DFT results

According to Boltzmann equation in the hybrid HSE06, InV7O18 (space group P1) (temperature: 300) (remark: without scattering by spins) has a phonon thermal conductivity κph in the direction where it is lowest, from the Boltzmann equation with HSE06 at 300 K of 0.81 W/m·K and a ratio of maximum to minimum directional lattice thermal conductivity at 300 K from the Boltzmann transport equation with HSE06 of 1.33.